{"compound": "brownmillerite-type Sr2In2O5", "method": "DFT-PBE", "unit cell volume (36 atoms) [Å³]": 578.9, "volume per atom [Å³]": 16.08}
{"compound": "monoclinic TaVO5", "space_group": "P2_1/m, monoclinic", "method": "DFT-PBEsol", "unit cell volume [Å³]": 179.3, "number of formula units Z": 2, "volume per atom [Å³]": 12.80}
{"compound": "orthorhombic CaPt", "space_group": "Cmcm, orthorhombic", "method": "DFT-PBE", "unit cell volume [Å³]": 186.8, "number of atoms in the cell": 8, "volume per atom [Å³]": 23.35}
{"compound": "Sc2InAlN4", "space_group": "P2/m", "method": "PET-OMAD-S (machine-learned potential)", "unit cell volume [Å³]": 86.73, "number of formula units Z": 1, "volume per atom [Å³]": 10.84}